At the r²SCAN+D3(BJ) level, an atomically thin sheet of ordered In0.5Ga0.5Se in Cm, no. 8 (1 layer) shows a cleavage energy of 0.32 J m⁻².